Q: What does DFT (r2SCAN) give for SnAu4Mg5 [No. 123]?
A: The cell volume (Z = 1) is 187.2 Å³.

Q: What does SevenNet-l3i5 (machine-learned potential) give for Zr2CaBaO6 [No. 123]?
A: The cell volume is 149.1 Å³ and the number of formula units Z is 1.

Q: What does DFT (PBEsol) give for MnMoV2 [No. 123]?
A: The cell volume (Z = 1) is 51.18 Å³.

Task: estimate the TPSS result for TaNiGa [F-43m].
Answer: cell volume (Z = 4) 185.2 Å³

Q: What does DFT (r2SCAN) give for Cs2CuInBr6 [Fm-3m]?
A: The cell volume is 1260 Å³, the number of atoms in the cell is 40 and the volume per atom is 31.49 Å³.

Q: What does DFT (r2SCAN) give for Ir6RuMg [No. 123]?
A: The cell volume is 113.8 Å³ and the number of formula units Z is 1.

Q: What does DFT (LDA) give for CsIF [No. 139]?
A: The cell volume (12 atoms) is 366.6 Å³ and the volume per atom is 30.55 Å³.

Q: What does DFT (PBEsol) give for AlCuSeTe [No. 24]?
A: The cell volume (Z = 4) is 385.1 Å³.

Task: estimate the PET-OMat-S (machine-learned potential) result for Co2LuGe2 [No. 69].
Answer: cell volume (20 atoms) 308.8 Å³

Q: What does DFT (PBEsol) give for YSc2B2N5 [Immm]?
A: The cell volume is 206.2 Å³ and the number of formula units Z is 2.

Task: estimate the DFT (r2SCAN) result for ScPbO2F [No. 123].
Answer: cell volume (Z = 1) 69.20 Å³

Task: estimate the MS-PBEl result for Al2Cu3La [No. 191].
Answer: cell volume 101.0 Å³ and number of atoms in the cell 6

Task: estimate the r²SCAN+D4 result for LaAsTe [P21/m].
Answer: cell volume 173.2 Å³ and number of atoms in the cell 6

Task: estimate the PET-OMAD-S+D3(BJ) (machine-learned potential) result for AsSbSeTe2 [No. 11].
Answer: cell volume 260.1 Å³, number of atoms in the cell 10 and volume per atom 26.01 Å³

Q: What does DFT (r2SCAN) give for YLuS2 [No. 166]?
A: The cell volume (hexagonal axes) is 242.2 Å³ and the number of atoms in the cell is 12.

Task: estimate the hybrid DFT (HSE06) result for Co2FePb [Fm-3m].
Answer: cell volume 230.8 Å³, number of atoms in the cell 16 and volume per atom 14.42 Å³